With r2SCAN meta-GGA, we obtain for Al₄Au₃Sr₂Sb (P-4m2) a states at the Fermi level of 0.40 per eV per atom.
With r2SCAN meta-GGA, we obtain for Rh₂TiMg₂ (Cmmm) a states at the Fermi level of 0.32 per eV per atom.
With r2SCAN meta-GGA, we obtain for MoPt2GeSi2 (Pmc21) a states at the Fermi level of 0.20 per eV per atom.
With r2SCAN meta-GGA, we obtain for IrNi (Pnma) a states at the Fermi level of 1.17 per eV per atom.